half-Heusler GeHfPt [F-43m] by rev-vdW-DF2 => mean electron effective mass 0.26 electron masses
In2S2Te [Cc] by SCAN+rVV10 => mean electron effective mass 0.19 electron masses
GaO$_4$Ta [C2/m] by GGA-PBEsol (remark: doubtful) => mean electron effective mass 1.48 electron masses
Br$_2$Cl$_4$Cs$_2$Nb [I4/mmm] by r²SCAN+rVV10 => mean electron effective mass 3.10 electron masses
InO$_6$SbTe [P312] by GGA-PBEsol => mean electron effective mass 0.21 electron masses
BiB3S6 [P1] by r²SCAN => mean electron effective mass 0.86 electron masses
CoO$_{12}$P$_4$ [P-1] by r²SCAN+U => mean electron effective mass 28.00 electron masses
HfN$_2$Sr [P4/nmm] by r²SCAN => mean electron effective mass 0.35 electron masses